DFT-r2SCAN gives CdIn₂PbO₆ (R3, rhombohedral) a cell volume (hexagonal axes) of 399.5 Å³ and a number of formula units Z of 3. DFT-PBEsol gives sodium azide (R-3m, rhombohedral) a cell volume (hexagonal axes, Z = 3) of 174.8 Å³. r²SCAN+rVV10 predicts that Bi8GaB23S48 (P1) has a cell volume (80 atoms) of 1758 Å³ and a volume per atom of 21.98 Å³. PET-OMat-S+D3(BJ) (machine-learned potential) gives MgHgZn₂Te₃Se (Cm, monoclinic) a cell volume of 470.5 Å³ and a number of atoms in the cell of 16. DFT-HSE06 gives double perovskite Cs₂NaInBr₆ a cell volume (Z = 4) of 1424 Å³. optB88-vdW gives omega-titanium a cell volume (3 atoms) of 50.38 Å³ and a volume per atom of 16.79 Å³. PET-OMAD-S (machine-learned potential) predicts that Al₃PAs₂ (I-4m2, tetragonal) has a cell volume of 264.4 Å³, a number of atoms in the cell of 12 and a volume per atom of 22.04 Å³. PET-MAD-S 1.6 (machine-learned potential) gives NbV2MoB4 (Amm2) a cell volume of 159.5 Å³ and a number of formula units Z of 2.